[HSEsol] Ba4BiOP [I4mm]: lowest optical phonon at the zone centre (negative if imaginary) = 32.78 cm⁻¹
[r²SCAN] Al2Ir2NiTi3Zn [Amm2]: unscreened plasma energy of free electrons = 1.85 eV, least unscreened plasma energy over polarisations = 1.56 eV, lowest plasmon = 15.27 eV, sunlight absorbed by an opaque piece = 44 %, daylight through a 10 nm film = 18 %, width of hyperbolic range = 0.00 eV
[r²SCAN] Ni5Si [Cmmm]: net moment = 0.31 μB/atom
[TPSS] CNTa2 [P3m1]: density of states within about 0.2 eV of the Fermi level = 0.574 states/eV per atom, mean Fermi velocity = 3.465 10⁵ m/s